Computed values

- Sr₂PdHg [Fm3̄m, no. 225]: r²SCAN+rVV10 unit cell volume (Z = 4) 442.4 Å³
- L21 MnCo₂Al: OFR2 unit cell volume (Z = 4) 178.0 Å³, volume per atom 11.13 Å³
- Li₇Mn₂₀O₄₀ [P1, no. 1]: r²SCAN+U volume of the conventional unit cell (Z = 1) 668.0 Å³
- bismuth tellurium chloride [P6₃mc, no. 186]: MACE-MPA-0+D3(BJ) (machine-learned potential) unit-cell volume (6 atoms) 195.6 Å³, volume per atom 32.60 Å³
- calcium metastannate [R3̄, no. 148]: rigid-ion Morse (force field) cell volume V (hexagonal axes) 401.2 Å³, number of formula units Z 6
- SrCa4Bi2O2 [Pmm2]: SevenNet-0+D3(BJ) (machine-learned potential) cell volume V 223.3 Å³, number of formula units Z 1, volume per atom 24.81 Å³
- Pb12Ti11RuO35F [Fmm2]: DFT (r2SCAN) unit cell volume 3118 Å³, number of atoms in the cell 240
- Ca₃Ag₂ [R3̄, no. 148]: DFT (r2SCAN) volume of the conventional unit cell (hexagonal axes, 45 atoms) 1322 Å³
- Li4ZnP2 [R3m]: LAK unit cell volume (hexagonal axes) 300.5 Å³, number of atoms in the cell 21, volume per atom 14.31 Å³
- CdMnTe₂ [P3m1, no. 156]: PET-OMat-S (machine-learned potential) (remark: not the ground state) cell volume (Z = 1) 136.4 Å³
- Zr2Ge3 [Pmmn]: DFT (r2SCAN) volume of the conventional unit cell (Z = 2) 185.1 Å³
- GaAlN₂ [R3̄m, no. 166]: DFT (r2SCAN) unit cell volume (hexagonal axes) 105.7 Å³, number of formula units Z 3
- CsLa₂Br₄Cl [I4/mcm, no. 140]: HSE06+D3 cell volume V 985.9 Å³, number of formula units Z 4, volume per atom 30.81 Å³
- In₂NSb [R3m, no. 160]: PET-OMat-S (machine-learned potential) conventional cell volume (hexagonal axes) 295.8 Å³, number of formula units Z 3, volume per atom 24.65 Å³
- Hf₃Sn [Pm3̄m, no. 221]: DFT (r2SCAN) cell volume V (4 atoms) 85.76 Å³
- Bi₄O₃(BO₃)₂ [P2₁/c, no. 14]: DFT (LDA) conventional cell volume 780.0 Å³, number of formula units Z 4
- KCuZrF₇ [Cmcm, no. 63]: DFT (r2SCAN) unit cell volume (Z = 8) 1068 Å³
- CaRhN [P4/mmm, no. 123]: DFT (r2SCAN) unit cell volume 48.26 Å³, number of atoms in the cell 3
- V3Zn6AlGa2 [C2/m]: DFT (r2SCAN) unit cell volume 328.9 Å³, number of formula units Z 2, volume per atom 13.70 Å³
- AgAlGeS₄ [I4̄, no. 82]: WC conventional cell volume 299.7 Å³, number of atoms in the cell 14, volume per atom 21.41 Å³
- TiSi₂O₆ [C2, no. 5]: DFT-PBE unit cell volume (Z = 2) 274.6 Å³, volume per atom 15.26 Å³
- Ba₂Fe₄S₃Se₃ [Amm2, no. 38]: SevenNet-l3i5 (machine-learned potential) volume of the conventional unit cell 516.4 Å³, number of formula units Z 2
- NaPd₂Te₃ [P3̄m1, no. 164]: DFT (r2SCAN) cell volume V 325.9 Å³, number of atoms in the cell 12
- Pd₂As [Cmc2₁, no. 36]: DFT (r2SCAN) unit cell volume 375.6 Å³, number of formula units Z 8